Calculated properties

r²SCAN run on Nowotny phase Mo5Si3C finished: unit cell volume = 238.7 Å³, number of formula units Z = 2, volume per atom = 13.26 Å³
PET-MAD-S 1.6 (machine-learned potential) run on Ba2Ca2Au4BiSb3 (Cm, no. 8) finished: unit cell volume (24 atoms) = 687.7 Å³
PET-OMat-S (machine-learned potential) run on RuPtNi2Al8 (C2, no. 5) finished: unit-cell volume (24 atoms) = 374.7 Å³
MACE-MPA-0 (machine-learned potential) run on Si3GeO8 (P2) finished: conventional cell volume (12 atoms) = 99.57 Å³
LDA run on PbZn2HgSe2Te2 (Cm, no. 8) finished: cell volume (Z = 2) = 445.8 Å³
r²SCAN run on rhombohedral BaTiO3 (R3m, no. 160) finished: conventional cell volume (hexagonal axes, 15 atoms) = 195.4 Å³, volume per atom = 13.03 Å³
r²SCAN+U run on Tl2PbVO4 (P21/m) finished: volume of the unit cell = 351.8 Å³, number of formula units Z = 2
MS2 run on Ir (R-3m) finished: unit cell volume (hexagonal axes) = 126.0 Å³, number of atoms in the cell = 9
GGA-PBEsol run on Co2Ni3Cu (P4/mmm, no. 123) finished: unit cell volume = 63.20 Å³, number of atoms in the cell = 6, volume per atom = 10.53 Å³
r²SCAN run on InGa3Sb4 (P-43m) finished: cell volume (8 atoms) = 243.9 Å³, volume per atom = 30.48 Å³
MACE-MPA-0 (machine-learned potential) run on SrMgTiPt2 (I-4m2) finished: conventional cell volume (10 atoms) = 216.4 Å³
SevenNet-0 (machine-learned potential) run on CoCuIn2 (P4/mmm, no. 123) (remark: not the ground state; doubtful: it relaxed to a cell whose proportions differ from the given one's by over 8%) finished: conventional cell volume = 64.82 Å³, number of atoms in the cell = 4